DFT results

1. trigonal ordered Sr₀.₅Ca₀.₅AuAl [P3̄m1]: r2SCAN meta-GGA cell volume V (6 atoms) 142.2 Å³, volume per atom 23.71 Å³
2. orthorhombic ordered Zr₀.₅Ti₀.₅RuN₂ [Pmmm]: DFT (PBEsol) cell volume V (8 atoms) 80.64 Å³, volume per atom 10.08 Å³
3. hexagonal MoSSe [P6₃mc]: PBE+D3(BJ) cell volume V (6 atoms) 110.6 Å³
4. tetragonal CaMnTe₂ (calcium manganese telluride) [P4/nmm]: r2SCAN meta-GGA cell volume V 256.3 Å³, number of atoms in the cell 8
5. monoclinic KrF₃ [P2₁/c]: r2SCAN+D3(BJ) cell volume V (Z = 4) 259.7 Å³
6. double perovskite Ca₂InNbO₆: r2SCAN+D3 cell volume V (Z = 2) 247.4 Å³
7. orthorhombic Mg-Cu-Au compound Mg₈CuAu₂ [Immm]: r2SCAN meta-GGA cell volume V 420.4 Å³, number of formula units Z 2
8. B2CTe [I-42d]: DFT-LDA cell volume V 176.3 Å³, number of atoms in the cell 16
9. hexagonal CaCu₃B (calcium copper boride) [P6̄m2]: DFT (PBEsol) cell volume V (Z = 1) 69.32 Å³, volume per atom 13.86 Å³
10. rhombohedral SbAl₆P₇ [R3m]: r2SCAN meta-GGA cell volume V (hexagonal axes) 911.2 Å³, number of formula units Z 3
11. trigonal Pd-In compound Pd₂In₃ [P3̄m1]: TM cell volume V (5 atoms) 98.23 Å³, volume per atom 19.65 Å³
12. NaLaBiSb [P4/nmm]: r2SCAN+rVV10 cell volume V (Z = 2) 242.4 Å³
13. tetragonal Mg₂HgCdS₄ (magnesium mercury cadmium sulfide) [I4̄2m]: HSE06 hybrid DFT cell volume V 386.1 Å³, number of formula units Z 2
14. Ta5TiFe2 [P-4m2]: HISS cell volume V (Z = 1) 124.3 Å³
15. orthorhombic ordered Zr₀.₅Ti₀.₅O₂ [Cmmm]: DFT-LDA cell volume V 135.5 Å³, number of atoms in the cell 12
16. rhombohedral Co-Pd-Ni compound Co₂Pd₂Ni₃ [R3m]: DFT (PBEsol) cell volume V (hexagonal axes, Z = 3) 247.8 Å³, volume per atom 11.80 Å³
17. Ho(SeO3)Cl [Pnma]: r2SCAN meta-GGA cell volume V (Z = 4) 439.0 Å³
18. rhombohedral Y-Sc compound Y₂Sc₃ [R3̄m]: r2SCAN meta-GGA cell volume V (hexagonal axes, Z = 3) 429.8 Å³
19. monoclinic Mg₂Zn₆SeSTe₆ [Cm]: N12 cell volume V 868.9 Å³, number of formula units Z 2
20. tetragonal Ti-Cu compound Ti₃Cu [P4/mmm]: MACE-MPA-0 (machine-learned potential) cell volume V 63.51 Å³, number of formula units Z 1, volume per atom 15.88 Å³
21. orthorhombic GePb₅C₂ [Pmm2]: PET-MAD-S 1.6 (machine-learned potential) cell volume V (Z = 1) 212.2 Å³
22. Li2TlAsO4 [I-42m]: r2SCAN meta-GGA cell volume V 213.3 Å³, number of formula units Z 2, volume per atom 13.33 Å³
23. monoclinic Sr-Ca-Pd compound SrCa₃Pd [Pm]: r2SCAN meta-GGA cell volume V 366.2 Å³, number of formula units Z 2
24. rhombohedral Ga₇P₂Sb₅ [R3m]: DFT (PBEsol) cell volume V (hexagonal axes, 42 atoms) 1094 Å³
25. orthorhombic CrTe₂Cl [Cmcm]: r2SCAN+rVV10 cell volume V (Z = 4) 451.7 Å³
26. rhombohedral Ti-Co-Al compound Ti₂Co₃Al₃ [R3m]: PET-OMat-S (machine-learned potential) cell volume V (hexagonal axes) 344.1 Å³, number of formula units Z 3
27. monoclinic BiCdO₂Cl [P2₁/m]: optB88-vdW cell volume V (Z = 2) 193.2 Å³
28. Sc2NiGa3 [P3m1]: r2SCAN+rVV10 cell volume V 100.6 Å³, number of atoms in the cell 6
29. orthorhombic Pr-Cu-Sn compound PrCuSn₂ [Cmcm]: r2SCAN meta-GGA cell volume V 382.1 Å³, number of formula units Z 4, volume per atom 23.88 Å³
30. Heusler HfNi₂Al [Fm3̄m]: CHGNet 0.3.0 (machine-learned potential) cell volume V 224.2 Å³, number of atoms in the cell 16, volume per atom 14.01 Å³
31. orthorhombic Ta-W-Nb compound TaW₄Nb₃ [Cmmm]: AM05 cell volume V 262.8 Å³, number of formula units Z 2
32. orthorhombic Ti-In compound Ti₃In₅ [Pmmm]: DFT (PBEsol) cell volume V (8 atoms) 154.3 Å³